Simulation summary

- intermetallic Mo4WRu3 (No. 139), at the lattice parameters of Ta4WRu3: HSE06 hybrid DFT calculated band gap Eg 0.00 eV
- NaLuS2 (R-3m): r2SCAN meta-GGA √⟨u_c²⟩ of Na at 298 K 0.118 Å, rms displacement of Na perpendicular to c at 298 K 0.130 Å, √⟨u_c²⟩ of Lu at 298 K 0.093 Å, rms displacement of Lu perpendicular to c at 298 K 0.077 Å, √⟨u_c²⟩ of S at 298 K 0.089 Å, rms displacement of S perpendicular to c at 298 K 0.084 Å
- IIn2O8Y (No. 65): r2SCAN+SOC valence-band spin splitting Δv 0.00 meV, valence-band spin-splitting constant 0.00 eV Å, CB spin splitting 0.00 meV, linear spin-splitting coefficient of the conduction band 0.00 eV Å
- mercury scandium neptunium oxide (HgScNpO6) (No. 149): r2SCAN meta-GGA atomic volume 13.9 Å³ per atom
- Br3CdCl3RbSb (No. 1), uniaxial strain ε = -1.6% along [100]: r2SCAN meta-GGA lattice constant a 6.916 Å, lattice constant b 7.077 Å, c lattice constant 7.408 Å, D_calc 3.486 g/cm³, mean nearest-neighbour distance 2.756 Å, minimum first-shell distance around Sb 2.641 Å
- potassium germanium chloride (No. 2), V_{Cl}^0 (2-fold site), 30-atom cell, chemical potentials of the pure elements: PET-OMat-S+D3(BJ) (machine-learned potential) energy of formation 3.15 eV
- Sc2InGa2N5 (C2/m): HSE06 hybrid DFT calculated smallest valence-to-conduction band gap at the same k-point 3.310 eV
- intermetallic LaNiCuSn2 (No. 129): r2SCAN meta-GGA atomic volume 20.8 Å³ per atom
- O4S3Y4 (No. 38), under an applied pressure of 3 GPa: r2SCAN meta-GGA electron effective mass m* 0.37 mₑ
- C2HCsN8 (No. 7): r2SCAN+rVV10 shifted to the HSE06 gap n(589 nm) at 23° from the a axis 1.71, b-axis refractive index at 589 nm 1.71, index of refraction at 589 nm for light polarized 18° from the c-axis 1.93
- calcium hafnium platinum phosphide (Ca2HfPt7P3) (No. 119): r2SCAN meta-GGA elastic stiffness C11 234 GPa, elastic stiffness C12 119 GPa, elastic stiffness C13 130 GPa, elastic stiffness C33 254 GPa, elastic stiffness C44 60.2 GPa, elastic stiffness C66 49.3 GPa
- Sc8Al2Sn (C2/m): r2SCAN meta-GGA (remark: metallic, and in good metals electrons carry most of the heat) Pugh's ductility index (B/G) 1.74, longitudinal sound velocity vL 5.78 km s⁻¹, vt 3.30 km s⁻¹, average speed of sound 3.67 km s⁻¹, θD 388 K, minimum lattice contribution to the thermal conductivity 0.87 W/(m·K)
- CFeLaN (No. 129): PET-OMat-S (machine-learned potential) single-crystal elastic constant C44 57.81 GPa, νH 0.323, vL (polycrystal) 5.875 km s⁻¹, polycrystalline transverse sound velocity 3.004 km s⁻¹, θD from the mean sound velocity 434.8 K
- Ba6S2Se3Te (No. 12), 300 K: r2SCAN+rVV10 cutoff frequency for 50% of the phonon heat transport in 100 nm grains 48 1/cm, cutoff frequency for 90% of the phonon heat transport in 100 nm grains 90 1/cm
- intermetallic CoGa2 (No. 123): WC density of states within about 0.2 eV of the Fermi energy 0.549 states/eV per atom, average Fermi velocity 5.331 10⁵ m/s
- yttrium nickel telluride (Y2Ni2Te) (No. 187): r2SCAN meta-GGA unscreened Drude plasma energy 2.91 eV, minimum Drude plasma frequency over polarization directions 1.11 eV, lowest plasmon energy 14.21 eV, total solar absorptance of an opaque surface 54 %, luminous transmittance of a 10 nm thick film 38 %, hyperbolic spectral bandwidth Δ(ħω) 0.24 eV